(010) Sr3In4Al2 surface (C2/m), d_slab = 9.7 Å; HISS (remark: doubtful: it includes the strain energy of another functional's geometry); specific surface energy: 0.82 J/m²
CsRbSnTe3 (P-1); r2SCAN with spin–orbit coupling; valence-band spin splitting Δ_v: 0.00 meV; linear-in-k valence-band spin-splitting parameter: 0.00 eV Å; spin-orbit-induced spin splitting in the conduction band: 0.00 meV; coefficient α of the linear-in-k spin splitting in the conduction band: 0.00 eV Å
Pd12CuSn3 (P4/mmm); r2SCAN; electron occupation of the 5p subshell per tin atom: 2.4; occupied Sn 5p band center relative to the Fermi level: -4.25 eV
K6HgSe4 (P63mc); HSE06; ε_∞: 3.77; n: 1.94; Δn: 0.031; normal-incidence reflectivity from ε_∞: 0.102; optical polarizability: 41.4 Å³ per formula unit